Within r²SCAN+U, Sc4V2O9 (space group P-3c1) (remark: without LO-TO splitting) is found to have a maximum zone-center phonon frequency (no LO-TO splitting) of 700 1/cm.